Computed values

## Mg4InPTe4 [Cmc21]
HSE06 hybrid DFT results
total magnetic moment per atom: 0.00 Bohr magnetons per atom

## zinc-blende ZnSe [F-43m], Al on Zn's site next to Cl on Se's site
HSE06 hybrid DFT results
remark: the host may rearrange around Al_Zn–Cl_Se(0); shallow levels aren't counted
most negative stable charge state: 0 e

## K2UGeO6 [P42/m]
r2SCAN meta-GGA results
4s-projected electron count per Ge site in the occupied bands: 0.6
centre of gravity of the occupied Ge 4s states with respect to the top of the valence band: -6.48 eV
4p-projected electron count per Ge site in the occupied bands: 1.0
centre of gravity of the occupied Ge 4p states with respect to the top of the valence band: -3.43 eV
2p-projected electron count per O site in the occupied bands: 4.8
centre of gravity of the occupied O 2p states with respect to the top of the valence band: -1.96 eV

## Ta2AgCu5 [P4/mmm, no. 123]
SevenNet-0 (machine-learned potential) results
min. optical phonon freq. at Γ (imag. as negative): 38.14 cm^-1

## Ta3BC2 [Cmcm]
r2SCAN meta-GGA results
bulk modulus B_0: 317 GPa

## WRh [Pmma, no. 51]
DFT (PBEsol) results
volume per atom: 14.4 Å³ per atom

## LiCuInAlSe4 [I-4]
vdW-DF3-opt2 results
heat of formation: -0.74 eV per atom

## PbZr4S8 [R-3m, no. 166]
HSE06 hybrid DFT results
calculated electronic band gap E_g with SOC included: 0.00 eV